Simulation summary

When Ca2ZrSi4O12 (space group P21/m) is calculated with G0W0 with the Bethe-Salpeter equation (from r²SCAN), the energy of the lowest-lying direct excitonic state at the G₀W₀+BSE level is 6.78 eV and the calculated exciton binding energy included in the optical gap is 1.49 eV.

We ran G0W0 with the Bethe-Salpeter equation (from r²SCAN) on beta-selenious anhydride and found that its energy of the lowest-lying direct excitonic state at the G₀W₀+BSE level is 5.04 eV and its calculated exciton binding energy included in the optical gap is 1.13 eV.

When Cs2SbBrCl4 (space group #107) is calculated with G0W0 with the Bethe-Salpeter equation (from r²SCAN), the energy of the lowest-lying direct excitonic state at the G₀W₀+BSE level is 3.96 eV and the calculated exciton binding energy included in the optical gap is 1.53 eV.